First-principles data

triclinic Co2As2O5 [P-1, No. 2]
functional: r2SCAN+U shifted to the HSE06 gap
refractive index extrapolated to infinite wavelength: 1.97
high-frequency dielectric constant ε∞: 3.86
RI at 589 nm: 2.01
optical birefringence (λ → ∞): 0.045
refractive-index anisotropy at 589 nm: 0.051
νd: 28

monoclinic Cs2SeHI [P2_1/m, No. 11]
functional: r2SCAN+rVV10 shifted to the HSE06 gap
refractive index extrapolated to infinite wavelength: 1.86
high-frequency dielectric constant ε∞: 3.45
RI at 589 nm: 1.91
optical birefringence (λ → ∞): 0.060
refractive-index anisotropy at 589 nm: 0.064
νd: 25

triclinic C19H12ClN3O [P-1, No. 2]
functional: r2SCAN+rVV10 shifted to the HSE06 gap
refractive index extrapolated to infinite wavelength: 2.00
high-frequency dielectric constant ε∞: 3.98
RI at 589 nm: 2.15
optical birefringence (λ → ∞): 0.704
refractive-index anisotropy at 589 nm: 0.914
νd: 6.8

RbAg2PSe2S2 [C2]
functional: r2SCAN+rVV10 shifted to the HSE06 gap
refractive index extrapolated to infinite wavelength: 2.43
high-frequency dielectric constant ε∞: 5.91
RI at 589 nm: 2.60
optical birefringence (λ → ∞): 0.154
refractive-index anisotropy at 589 nm: 0.211
absorption threshold for vertical transitions at α = 1 μm⁻¹: 2.92 eV

orthorhombic Mg2BaP2 [Fddd, No. 70]
functional: r2SCAN+rVV10 shifted to the HSE06 gap
refractive index extrapolated to infinite wavelength: 2.72
high-frequency dielectric constant ε∞: 7.40
RI at 589 nm: 3.11
optical birefringence (λ → ∞): 0.127
refractive-index anisotropy at 589 nm: 0.256
absorption threshold for vertical transitions at α = 1 μm⁻¹: 1.81 eV

triclinic C16H30Cl4N4O2U [P-1, No. 2]
functional: r2SCAN+rVV10 shifted to the HSE06 gap
refractive index extrapolated to infinite wavelength: 1.66
high-frequency dielectric constant ε∞: 2.75
RI at 589 nm: 1.68
optical birefringence (λ → ∞): 0.108
refractive-index anisotropy at 589 nm: 0.115
νd: 37

monoclinic CuTb2B8O16 [P2_1/c, No. 14]
functional: r2SCAN shifted to the HSE06 gap
refractive index extrapolated to infinite wavelength: 1.66
high-frequency dielectric constant ε∞: 2.76
RI at 589 nm: 1.67
optical birefringence (λ → ∞): 0.074
refractive-index anisotropy at 589 nm: 0.079
νd: 81

KAgHfCl6 [P-31c]
functional: r2SCAN+rVV10 shifted to the HSE06 gap
refractive index extrapolated to infinite wavelength: 1.75
high-frequency dielectric constant ε∞: 3.06
RI at 589 nm: 1.78
optical birefringence (λ → ∞): 0.031
refractive-index anisotropy at 589 nm: 0.036
νd: 32